Compound  Symmetry  Functional  Result
rhombohedral AgH3N3C3O3Cl  R3m  r2SCAN  unit-cell volume (hexagonal axes, 42 atoms) 561.5 Å³
monoclinic PbSnSTe  C2/m  PBEsol  unit-cell volume 448.5 Å³; number of atoms in the cell 16
monoclinic Ti-Ta-Nb compound TiTa2Nb3  C2/m  r2SCAN  unit-cell volume (Z = 4) 428.2 Å³
hexagonal LaSH  P-6m2  PET-OMat-S (machine-learned potential)  unit-cell volume 55.21 Å³; number of formula units Z 1